Calculated properties

| crystal | symmetry | system | functional | remark | result |
|---|---|---|---|---|---|
| trigonal ordered MoSe₀.₅S₁.₅ | P3m1 | Va_Se center | r2SCAN+rVV10 with HSE06 band edges | - | unpaired electrons (charge 0) 0.00; unpaired electrons (charge -1) 1 |
| tetragonal ordered Cd₀.₅Zn₀.₅Se | P-4m2 | Ni_Zn center | r2SCAN+rVV10 with HSE06 band edges | - | unpaired electrons (charge +1) 3; unpaired electrons (charge 0) 2; unpaired electrons (charge -1) 1 |
| cubic thulium titanium oxide Tm₂Ti₂O₇ | Fd-3m | Tiᵢ center | r2SCAN with HSE06 band edges | - | unpaired electrons (charge +4) 0.00; unpaired electrons (charge +3) 1; unpaired electrons (charge +2) 2; unpaired electrons (charge -2) 0.00; unpaired electrons (charge -3) 1; unpaired electrons (charge -4) 0.00 |
| monoclinic strontium indium niobium oxide Sr₂InNbO₆ | P2₁/c | La_Sr center | r2SCAN with HSE06 band edges | further charges may be stable | unpaired electrons (charge +1) 0.00; unpaired electrons (charge 0) 1 |
| orthorhombic Y₄GeO₈ | Pnma | Va_Ge center | r2SCAN with HSE06 band edges | - | unpaired electrons (charge +2) 0.00; unpaired electrons (charge +1) 1; unpaired electrons (charge 0) 0.00; unpaired electrons (charge -2) 0.00; unpaired electrons (charge -3) 1; unpaired electrons (charge -4) 0.00 |
| As2SO6 | P21212 | interstitial As | r2SCAN+rVV10 with HSE06 band edges | further charges may be stable | unpaired electrons (charge +3) 0.00; unpaired electrons (charge +2) 1; unpaired electrons (charge +1) 0.00; unpaired electrons (charge 0) 1; unpaired electrons (charge -1) 0.00; unpaired electrons (charge -2) 1 |
| K2NiF4-type Ca₂GeO₄ | - | Va_Ge center | r2SCAN with HSE06 band edges | - | unpaired electrons (charge -4) 0.00 |
| monoclinic calcium lanthanum niobium oxide Ca₂LaNbO₆ | Pc | Va_Ca center, position 2a, x/a = 0.23, y/b = 0.25, z/c = 0.75 | r2SCAN with HSE06 band edges | further charges may be stable | unpaired electrons (charge +4) 0.00; unpaired electrons (charge +2) 0.00; unpaired electrons (charge -2) 0.00 |
| R-Nb₂O₅ | C2/m | Va_O center, Wyckoff site 4i, x = 0.15, y = 0, z = 0.51 | r2SCAN with HSE06 band edges | further charges may be stable | unpaired electrons (charge +2) 0.00; unpaired electrons (charge +1) 1 |
| Au3NbTe4 | P-43m | Ba on Au's site | r2SCAN+rVV10 with HSE06 band edges | further charges may be stable | unpaired electrons (charge +1) 0.00; unpaired electrons (charge 0) 1 |
| monoclinic francium zirconium tungsten oxide Fr₂ZrW₃O₁₂ | C2 | Va_W center, 2b position, fractional coordinates 0, 0.48, 0.5 | r2SCAN with HSE06 band edges | further charges may be stable | unpaired electrons (charge -1) 1; unpaired electrons (charge -4) 0.00; unpaired electrons (charge -6) 0.00 |
| tetragonal ordered Mg₀.₅Cd₀.₂₅Zn₀.₂₅Se | I-42m | Va_Mg center | r2SCAN+rVV10 with HSE06 band edges | further charges may be stable | unpaired electrons (charge +2) 0.00; unpaired electrons (charge 0) 0.00; unpaired electrons (charge -1) 1; unpaired electrons (charge -2) 0.00 |